- HfZrZn6(10-11) (P-6m2), outermost layer ZrZn, subsurface HfZn and, on the other side, outermost layer 2 Zn, subsurface 2 Zn and HfZn: r2SCAN γ_avg 1.71 J/m2, mean direction-averaged surface stress (tensile positive) 1.9 N/m
- CuTi2S4(10-11) (R-3m), outermost layer 2 S, subsurface Ti and, on the other side, outermost layer Cu, subsurface 2 S: r2SCAN γ_avg 0.76 J/m2, mean direction-averaged surface stress (tensile positive) 0.0 N/m